At the r²SCAN, with independent particles level, MnPd2Cu5 intermetallic (Pbam) shows a film's extinction coefficient k at 193 nm of 1.67 and a film's refractive index n at 193 nm of 1.12. At the r²SCAN+rVV10 with the gap of HSE06, with independent particles level, the lead hafnium tin oxide Pb4HfSn3O12 (R3) shows a film's extinction coefficient k at 193 nm of 1.18 and a film's refractive index n at 193 nm of 2.17. At the r²SCAN, with independent particles level, Cr6Re7 intermetallic (R-3m) shows a film's extinction coefficient k at 193 nm of 3.08 and a film's refractive index n at 193 nm of 1.09. According to r²SCAN+rVV10, with independent particles, Hg2InBi5 intermetallic (Cm) has a film's extinction coefficient k at 193 nm of 1.87, a film's refractive index n at 193 nm of 0.60 and a thickness for an optical density of 3 at 193 nm of 62 nm.